Compound  Space group  Functional  Calculated band gap [eV]
In₆AlP₇  R3m, #160  GW (G₀W₀@r2SCAN)  1.58
Hg4MgZnSe4Te2  C222  optB88-vdW+U  0.00